r2SCAN meta-GGA run on H6 Li1 Na1 Zn2 [C2/c] finished: convex hull distance ΔE_hull = 30 meV per atom, energy of cohesion = 2.11 eV per atom, crystal density = 2.37 g/cm³
r2SCAN+rVV10 run on Ge2SeS [Pmc21] finished: convex hull distance ΔE_hull = 31 meV per atom, energy of cohesion = 3.72 eV per atom, crystal density = 4.75 g/cm³
r2SCAN meta-GGA run on barium orthoborate [Pnnm] finished: convex hull distance ΔE_hull = 71 meV per atom, energy of cohesion = 6.19 eV per atom, crystal density = 4.68 g/cm³
r2SCAN+rVV10 run on Ag1 S1 Sr1 Te2 Y1 [Cmcm] finished: convex hull distance ΔE_hull = 55 meV per atom, energy of cohesion = 4.49 eV per atom, crystal density = 5.75 g/cm³, spin-orbit-corrected formation energy per atom = -1.560 eV per atom
r2SCAN+U run on Mg14 Ni1 O16 Sr1 [Pmmm] finished: convex hull distance ΔE_hull = 98 meV per atom, crystal density = 3.89 g/cm³
r2SCAN+rVV10 run on Br8 Ge1 Sn3 [R-3m] finished: convex hull distance ΔE_hull = 49 meV per atom, energy of cohesion = 2.91 eV per atom, crystal density = 4.51 g/cm³, spin-orbit-corrected formation energy per atom = -0.706 eV per atom
r2SCAN meta-GGA run on Cd1 K2 O6 Te2 [R-3m] finished: convex hull distance ΔE_hull = 18 meV per atom, energy of cohesion = 3.65 eV per atom, crystal density = 4.57 g/cm³, spin-orbit-corrected formation energy per atom = -1.429 eV per atom
r2SCAN+U run on Dy1 H3 Ni1 O7 S1 [Pnma] (remark: 4f levels left out) finished: convex hull distance ΔE_hull = 0.0 meV per atom, crystal density = 4.73 g/cm³, total magnetic moment without the 4f contribution = 0.00 μB per formula unit